Simulation summary

[LDA] W2VSnS8 (Imm2) (remark: another spin order may be lower): net moment per formula unit = 0.81 μB
[PBE] NiSO4 (Cmcm) (remark: in its own antiferromagnetic order): total magnetic moment = 0.00 μB per formula unit
[r2SCAN] TiWAu (P4/nmm): total spin moment = 0.00 μB per formula unit
[PBEsol] UCuGa (P-62m) (remark: another spin order may be lower): total spin moment = 2.47 μB per formula unit
[r2SCAN] CaFeSi3 (I4mm): net moment = 0.00 μB/formula unit
[BEEF-vdW] Sc4CoZnAl2 (R-3m) (remark: another spin order may be lower): magnetic moment = 0.60 μB per formula unit
[r²SCAN+rVV10] LuWSe2Br3 (C2): magnetic moment = 0.00 μB per formula unit
[r2SCAN] K6Cu6AlF21 (R-3): magnetic moment per formula unit = 0.00 μB
[LDA] MoZnInF6 (P312): magnetic moment = 3.00 μB/formula unit
[r2SCAN] Ca5Cu2Ir2O12 (P1): magnetic moment = 0.00 μB per formula unit
[OFR2] Fe2Ga2S5 (P-3m1) (remark: not the ground state): magnetic moment = 7.73 μB per formula unit
[PBE] SmTe (Fm-3m) (remark: 4f moments left out): magnetic moment = 0.00 μB/formula unit
[r2SCAN] Ta8MoGa2Sn (P-3m1): total spin moment = 0.00 μB/formula unit
[r²SCAN+D4] Cu(IO3)2 (P21) (remark: the magnetic order is undecided): magnetic moment = 1.00 μB per formula unit
[rev-vdW-DF2] VSeTe (P3m1): total spin moment = 0.75 μB per formula unit
[optB86b-vdW] GeTe (P63mc): net magnetic moment = 0.00 μB/formula unit
[PBEsol] YSc4SbAs4 (I4/m): magnetic moment per formula unit = 0.00 μB
[r2SCAN] Nb2O5 (I41/amd): magnetic moment per formula unit = 0.00 μB
[r²SCAN+D4] Pt2Te3 (R-3m): total spin moment = 0.00 μB/formula unit
[r2SCAN] VCo3B6 (Amm2): magnetic moment = 0.00 μB/formula unit
[HSE06+D3] FeCl2·2H2O (Immm): total spin moment = 0.00 μB/formula unit
[HSE06] EuMg5 (P6/mmm) (remark: another spin order may be lower): total spin moment per formula unit = 7.24 μB
[r²SCAN+rVV10] Cs3In2BiAs2 (Cmce): magnetic moment per formula unit = 0.00 μB
[r2SCAN] HoIrGa (Pnma) (remark: 4f moments left out): net magnetic moment per formula unit = 0.00 μB
[r²SCAN+rVV10] Ta3MoS8 (Ama2) (remark: the magnetic order is undecided): net magnetic moment = 0.00 μB/formula unit
[HSE06] Ag4RuO5 (P4/mbm): net moment per formula unit = 0.25 μB
[r²SCAN+U] Cu6B12O25 (P1) (remark: the magnetic order is undecided): magnetic moment = 4.00 μB per formula unit
[r2SCAN] MnIrPt (P4mm): total spin moment per formula unit = 0.00 μB
[r²SCAN+U] V2B2O5 (P-1): total magnetic moment = 0.00 μB per formula unit
[r2SCAN] KNa2 (P-3m1): total spin moment = 0.00 μB/formula unit
[PBEsol] Fe2Sb (P4/nmm) (remark: other calculations of this phase find no net moment): total magnetic moment = 4.39 μB per formula unit
[r²SCAN+U+rVV10] FeAlBr6 (Cm): magnetic moment = 0.00 μB per formula unit